First-principles data

## Na3Ca2BiO6 [Fddd], (103) surface, ending in O over Na3Ca2BiO4, from the bulk band edges
HSE06 results
surface EA: 2.65 eV

## ordered Hf$_{2.5}$Zr$_{0.5}$C$_{2}$ [No. 12]
r2SCAN results
formation energy: -0.85 eV per atom

## LiMgCuSn [No. 216]
r2SCAN results
average volume per atom: 17.3 Å^3/atom

## K$_{2}$NbO$_{2}$F$_{3}$ [No. 62]
r2SCAN results
shear modulus G: 24.2 GPa
Young's modulus: 59.6 GPa
Poisson's ratio: 0.23
ρ$_{calc}$: 3.36 g cm⁻³
bulk modulus (K): 35.8 GPa
universal anisotropy: 0.22

## lanthanum trifluoride [No. 194], (10$\bar{1}$1)-oriented surface, F-terminated, with 2 F beneath, from the bulk band edges
HSE06 results
surface EA: 0.21 eV

## Co$_{8}$Pd [No. 139], isolated Cu solute atom
r2SCAN results
solution enthalpy ΔH$_{sol}$ of copper: 0.19 eV
dissolution energy of copper at saturation: 0.40 eV
volume change per Cu solute atom: -4.1 Å3
enthalpy of solution at saturation relative to that from the pure element: 0.21 eV

## Zr$_{5}$CuGe$_{3}$ [No. 193]
r2SCAN results
mean Zr Bader volume: 15.6 Å3
mean Cu Bader volume: 17.2 Å3
mean Ge Bader volume: 24.2 Å3

## La$_{2}$Pd$_{2}$Sb [No. 127]
r2SCAN results
DOS at the Fermi level (SOC included): 0.66 per eV per atom

## gallium sesquisulfide [No. 109]
r²SCAN+rVV10 results
EFG V$_{zz}$ (Ga): -5.86 ×10²¹ V/m²
Ga-site field-gradient asymmetry parameter: 0.57
abs(C$_{Q}$) for Ga: 24.2 MHz
highest nuclear quadrupole resonance frequency of gallium: 12.8 MHz

## ordered Zr$_{0.5}$Ti$_{0.5}$PdCuIn [No. 115]
r2SCAN results
Im ε$_{inter}$ at ħω = 0.5 eV: 18
Im ε$_{inter}$ at ħω = 0.75 eV: 28
Im ε$_{inter}$ at ħω = 1 eV: 38
Im ε$_{inter}$ at ħω = 1.25 eV: 32
Im ε$_{inter}$ at ħω = 1.5 eV: 21
Im ε$_{inter}$ at ħω = 2 eV: 13

## FeNi(001) on hexagonal molybdenum ditelluride (0001)
r²SCAN+rVV10 results
remark: this method failed a lab check: work of separation
separation work: 1.48 J m⁻²

## Sr$_{2}$CuZn$_{6}$Al [No. 166]
r2SCAN results
avg. Bader charge (Sr): 1.36 e
avg. Bader charge (Cu): -0.53 e
avg. Bader charge (Zn): -0.44 e
avg. Bader charge (Al): 0.47 e

## PdInGa$_{2}$ [No. 63]
r2SCAN results
remark: metallic, and in good metals electrons carry most of the heat
K/μ: 2.62
speed of sound (longitudinal): 4.10 km s⁻¹
transverse sound velocity: 2.06 km s⁻¹
mean sound velocity v$_{m}$: 2.31 km s⁻¹
Debye temperature θ$_{D}$: 262 K
κ$_{min}$: 0.66 W/mK

## CuInW$_{2}$O$_{8}$ [No. 15]
r2SCAN results
root-mean-square displacement of tungsten atoms along a at 298 K: 0.068 Å
root mean square displacement (RMSD) of W along the crystallographic b axis at 298 K: 0.065 Å
298 K rms displacement ⟨u_c²⟩^(1/2) of tungsten atoms: 0.058 Å
root-mean-square displacement of oxygen atoms along a at 298 K: 0.083 Å
root mean square displacement (RMSD) of O along the crystallographic b axis at 298 K: 0.085 Å
298 K rms displacement ⟨u_c²⟩^(1/2) of oxygen atoms: 0.081 Å

## Au$_{2}$AgAl [No. 123], constrained to the Au$_{2}$AgZn lattice
r2SCAN results
room-temperature resistivity: 6.3 μΩ·cm

## ordered Sr$_{0.125}$Ca$_{0.875}$ [No. 225]
PBEsol results
electronic density of states near the Fermi level (within about 0.4 eV): 1.223 states/eV per atom